DFT results

BaCaSn2Te2O12 (P21, monoclinic) by r2SCAN => unit cell volume 476.6 Å³, number of formula units Z 2
Ge4SiO4TeSe5 (P-4, tetragonal) by r2SCAN => unit cell volume 874.8 Å³, number of atoms in the cell 30
TiNb3S4Se4 (P3m1, trigonal) by HSE06+D3(BJ) => unit cell volume (12 atoms) 234.6 Å³, volume per atom 19.55 Å³
In3Al3PSb5 (P3m1, trigonal) by rev-vdW-DF2 => unit cell volume 379.6 Å³, number of atoms in the cell 12, volume per atom 31.64 Å³
HgAu2Se2 (P21/m, monoclinic) by r²SCAN+rVV10 => unit cell volume (20 atoms) 522.2 Å³
Cd3Zn2S4Se (R3m, rhombohedral) by Stillinger-Weber (force field) => unit cell volume (hexagonal axes) 693.7 Å³, number of formula units Z 3, volume per atom 23.12 Å³
pyrite-type SiP2 (Pa-3) by HSE06 => unit cell volume 184.1 Å³, number of formula units Z 4
Sb2Ga2PAs3 (R3m, rhombohedral) by PBEsol => unit cell volume (hexagonal axes) 630.8 Å³, number of formula units Z 3